Calculated properties

monoclinic Ba2Y2Zn8O13 (No. 8) was studied in r2SCAN meta-GGA, where its n(O 2p) per atom summed over filled states equals 5.3 and its occupied O 2p band center relative to the valence band maximum equals -2.39 eV.

Within r2SCAN meta-GGA, orthorhombic BaAg2HfSe4 (No. 23) is found to have a bulk modulus of 33 GPa.

Within r2SCAN meta-GGA, monoclinic Sr4PdZn (No. 15) is found to have a Zn quadrupolar coupling magnitude of 3.97 MHz and a highest Zn NQR frequency of 1.19 MHz.

rhombohedral CdCoF6 (No. 148) was studied in r²SCAN+U, where its average on-site plus induced spin moment μs per Co equals 1 μB.

Within r2SCAN meta-GGA, monoclinic Mo3Al2Si4 (No. 5) is found to have a DOS at EF of 0.49 per eV per atom.

hexagonal NbN (niobium nitride) (No. 189) was studied in SCAN+rVV10 (remark: doubtful: it includes the strain energy of another functional's geometry), where its heat of formation equals -1.41 eV atom⁻¹. When NbN (phase not stated) is measured, the formation enthalpy is -59 kcal/mol (298 K).

Within r²SCAN+rVV10 shifted to the HSE06 gap, rhombohedral K4BeP2 (No. 166) is found to have a calculated optical absorption onset relative to Eg of 0.73 eV, an energy at which direct absorption first reaches 10 per micrometre of 2.98 eV, a coefficient of direct absorption for 589 nm light of 0.071 per μm and a theoretical maximum power conversion efficiency of a 0.5 μm thick solar cell from direct absorption of 9.2 %.

The (100) surface of monoclinic GaAl2N3 (No. 12) (6.2 Å thick) was studied in HSE06 hybrid DFT, where its E_surf equals 1.22 J/m^2.